Task: estimate the DFT (r2SCAN) result for Dy2Mn3Cu9P7 (space group P-6) (remark: 4f moments left out).
Answer: volume dependence of the magnetic moment, ∂ln m/∂ln V 0.44 and bulk modulus 119 GPa

Task: estimate the DFT (r2SCAN) result for CoZrHfAs (space group P21/m).
Answer: volume dependence of the magnetic moment, ∂ln m/∂ln V 5.03 and bulk modulus 142 GPa

Task: estimate the DFT (r2SCAN) result for InCo2Pr (space group Pmma) (remark: 4f moments left out).
Answer: volume dependence of the magnetic moment, ∂ln m/∂ln V 0.60 and bulk modulus 80.8 GPa

Task: estimate the DFT (r2SCAN) result for Zr4Ir7Ga6 (space group Im-3m).
Answer: volume dependence of the magnetic moment, ∂ln m/∂ln V 6.94 and bulk modulus 204 GPa

Q: What does DFT (r2SCAN) give for Ta6CrMn5 (space group Cmmm)?
A: The volume dependence of the magnetic moment, ∂ln m/∂ln V is 16.6 and the bulk modulus is 247 GPa.

Task: estimate the DFT (r2SCAN) result for Fe5WTa6 (space group Cmmm).
Answer: volume dependence of the magnetic moment, ∂ln m/∂ln V 3.65 and bulk modulus 204 GPa

Q: What does DFT (r2SCAN) give for CuNi2Co (space group R3m)?
A: The volume dependence of the magnetic moment, ∂ln m/∂ln V is 0.60 and the bulk modulus is 203 GPa.

Task: estimate the r2SCAN+rVV10 result for VNb2Se6 (space group P-1).
Answer: volume dependence of the magnetic moment, ∂ln m/∂ln V 1.03 and bulk modulus 27.9 GPa

Task: estimate the DFT (r2SCAN) result for V2Au3 (space group P4/nmm).
Answer: volume dependence of the magnetic moment, ∂ln m/∂ln V 1.06 and bulk modulus 135 GPa

Q: What does DFT (r2SCAN) give for Ti2Fe2Rh2InGa (space group P-4m2)?
A: The volume dependence of the magnetic moment, ∂ln m/∂ln V is 1.15 and the bulk modulus is 160 GPa.

Q: What does DFT (r2SCAN) give for Al8Fe4Hf (space group I4/mmm)?
A: The volume dependence of the magnetic moment, ∂ln m/∂ln V is 1.72 and the bulk modulus is 131 GPa.

Q: What does DFT (r2SCAN) give for SnGaMn6C2 (space group P4/mmm)?
A: The volume dependence of the magnetic moment, ∂ln m/∂ln V is 0.79 and the bulk modulus is 104 GPa.

Task: estimate the DFT (r2SCAN) result for Fe3MnSi8 (space group P4/mmm).
Answer: volume dependence of the magnetic moment, ∂ln m/∂ln V 3.21 and bulk modulus 191 GPa

Task: estimate the DFT (r2SCAN) result for Al3MnY3Si2 (space group P-62m).
Answer: volume dependence of the magnetic moment, ∂ln m/∂ln V 0.78 and bulk modulus 89.6 GPa

Task: estimate the DFT (r2SCAN) result for Ir2BaO6 (space group R3).
Answer: volume dependence of the magnetic moment, ∂ln m/∂ln V 1.08 and bulk modulus 89.4 GPa

Task: estimate the r2SCAN+rVV10 result for ordered VTe0.5Se1.5 (space group Pm).
Answer: volume dependence of the magnetic moment, ∂ln m/∂ln V 0.49 and bulk modulus 34.6 GPa

Q: What does r2SCAN+U give for TiFeSr2O6 (space group P4/mmm)?
A: The volume dependence of the magnetic moment, ∂ln m/∂ln V is 0.33 and the bulk modulus is 175 GPa.

Q: What does DFT (r2SCAN) give for Mg9Sc2Y (space group R-3m)?
A: The volume dependence of the magnetic moment, ∂ln m/∂ln V is 0.79 and the bulk modulus is 44.6 GPa.

Task: estimate the DFT (r2SCAN) result for Au2PtNi (space group P4mm).
Answer: volume dependence of the magnetic moment, ∂ln m/∂ln V 1.09 and bulk modulus 180 GPa

Q: What does DFT (r2SCAN) give for V5Al4 (space group I4/mmm)?
A: The volume dependence of the magnetic moment, ∂ln m/∂ln V is 9.54 and the bulk modulus is 129 GPa.

Q: What does DFT (r2SCAN) give for BaYNiS3 (space group Cmcm)?
A: The volume dependence of the magnetic moment, ∂ln m/∂ln V is 0.20 and the bulk modulus is 57.4 GPa.

Task: estimate the DFT (r2SCAN) result for Cd2EuP2 (space group P-3m1).
Answer: volume dependence of the magnetic moment, ∂ln m/∂ln V 0.01 and bulk modulus 60.2 GPa

Q: What does DFT (r2SCAN) give for ZnPt9Mo2 (space group P4/mmm)?
A: The volume dependence of the magnetic moment, ∂ln m/∂ln V is 0.83 and the bulk modulus is 258 GPa.

Q: What does DFT (r2SCAN) give for RhCoLaSi2 (space group I-4m2)?
A: The volume dependence of the magnetic moment, ∂ln m/∂ln V is 2.44 and the bulk modulus is 117 GPa.